rock salt carborundum (No. 225)
functional: r2SCAN meta-GGA
unit-cell volume (Z = 4): 65.92 Å³

tetragonal Ba2LiAg3Sn4 intermetallic (No. 115)
functional: PET-OMat-S (machine-learned potential)
cell volume (10 atoms): 275.9 Å³

monoclinic In2SeS (No. 8)
functional: PET-OMat-S+D3(BJ) (machine-learned potential)
remark: doubtful: it relaxed to a cell whose proportions differ from the given one's by over 8%
unit-cell volume: 193.0 Å³
number of formula units Z: 2
volume per atom: 24.13 Å³

trigonal TiAl (titanium monoaluminide) (No. 164)
functional: SevenNet-l3i5 (machine-learned potential)
cell volume V: 66.78 Å³
number of atoms in the cell: 4
volume per atom: 16.70 Å³